First-principles data

At the r²SCAN+rVV10 level, CsCl-type BiTh shows an average energy of a set of vacancies of 1.41 eV.